{"formula": "Pb3Ga4Al6GeO20", "sg": "C2/m", "xc": "r2SCAN", "unit-cell volume (68 atoms) [Å³]": 837.8}
{"formula": "BaSi2", "sg": "P6/mmm", "xc": "PBEsol+U", "unit-cell volume (Z = 1) [Å³]": 72.49}